elemental selenium (Se) (C2/m) by rev-vdW-DF2 -> cell volume V (6 atoms) 144.1 Å³, volume per atom 24.02 Å³
MgHg2Se2S (P1) by LDA -> unit-cell volume 307.5 Å³, number of atoms in the cell 12
ThTe2Se (Cmcm) by r2SCAN+rVV10 -> volume of the unit cell 468.5 Å³, number of atoms in the cell 16
Sr2RhCdN (P4/mmm) by HSEsol -> volume of the unit cell (Z = 1) 110.9 Å³
matlockite-type BaFI (P4/nmm) by PBE -> cell volume (6 atoms) 180.9 Å³
Li7Mg (P-6m2) by PET-OMat-S (machine-learned potential) -> cell volume (Z = 1) 161.0 Å³
FePd (Pm-3m) by PET-OMat-S (machine-learned potential) (remark: not the ground state) -> volume of the conventional unit cell (Z = 1) 28.27 Å³
KHg2AlS4 (I222) by r2SCAN+rVV10+SOC -> unit cell volume 402.2 Å³, number of formula units Z 2
LaCoRhPt3 (Imma) by SevenNet-0 (machine-learned potential) (remark: not the ground state) -> volume of the unit cell (24 atoms) 431.9 Å³, volume per atom 17.99 Å³
Mg2Cu3Si (R-3m) by PBEsol -> unit cell volume (hexagonal axes, 18 atoms) 249.6 Å³
ZnHgSeTe (R3m) by PET-OMat-S (machine-learned potential) -> conventional cell volume (hexagonal axes) 361.7 Å³, number of atoms in the cell 12
NaBe4O4 (P-6m2) by r2SCAN+rVV10 -> unit cell volume (Z = 1) 161.9 Å³, volume per atom 17.99 Å³
Pb2V2O5(SeO3)2 (P-1) by MS2 -> unit-cell volume 476.3 Å³, number of formula units Z 2
CoThI6 (R3) by r2SCAN+U+rVV10 -> unit cell volume (hexagonal axes, Z = 3) 961.4 Å³, volume per atom 40.06 Å³
KGaSnSe4 (I222) by BLYP -> cell volume V (14 atoms) 526.5 Å³
NiPtGeO5 (P-1) by r2SCAN+U -> cell volume (Z = 10) 803.2 Å³
TiTeSe (P3m1) by r2SCAN+rVV10 -> unit cell volume (3 atoms) 74.37 Å³, volume per atom 24.79 Å³
Hf2V2C3 (C2/m) by r2SCAN -> unit cell volume (Z = 2) 168.7 Å³
Nb2ZnAl7 (Amm2) by r2SCAN -> conventional cell volume 313.2 Å³, number of atoms in the cell 20, volume per atom 15.66 Å³
ZnNiP (F-43m) by PET-OMat-S (machine-learned potential) -> volume of the unit cell (Z = 4) 167.7 Å³, volume per atom 13.97 Å³
Hf3Co2CuAu2 (Ama2) by PBEsol -> unit cell volume 511.4 Å³, number of atoms in the cell 32, volume per atom 15.98 Å³
ZrSc3N4 (Pm-3m) by PBEsol -> conventional cell volume 90.50 Å³, number of formula units Z 1, volume per atom 11.31 Å³
AlB5N6 (P3m1) by r2SCAN -> cell volume V (Z = 1) 79.63 Å³, volume per atom 6.636 Å³
rutile (titanium(IV) oxide) by r2SCAN -> conventional cell volume (6 atoms) 62.41 Å³, volume per atom 10.40 Å³
KScPdSn (F-43m) by r2SCAN -> unit-cell volume 339.0 Å³, number of formula units Z 4
Cu2CoSnS4 (I-42m) by OFR2 -> unit-cell volume (Z = 2) 303.5 Å³, volume per atom 18.97 Å³
Rb2BaMgP2O8 (P-3m1) by SevenNet-0+D3(BJ) (machine-learned potential) -> volume of the unit cell (14 atoms) 196.7 Å³
Tl4ZrO4 (C2/m) by r2SCAN+rVV10 -> unit cell volume 346.0 Å³, number of atoms in the cell 18
Ta2V (P4/nmm) by HSE06 -> cell volume V 99.54 Å³, number of formula units Z 2
TaWMo (Cmmm) by PBE -> volume of the unit cell 199.7 Å³, number of atoms in the cell 12
Sc2YN3 (P-3m1) by PET-MAD-S 1.6 (machine-learned potential) -> unit cell volume (6 atoms) 74.35 Å³, volume per atom 12.39 Å³
Cd2SSe (P3m1) by LDA -> unit cell volume 100.9 Å³, number of formula units Z 1